{"formula": "GaP", "sg": "No. 166", "xc": "GFN1-xTB (tight binding)", "conventional cell volume (hexagonal axes) [Å³]": 282.7, "number of atoms in the cell": 12, "volume per atom [Å³]": 23.56}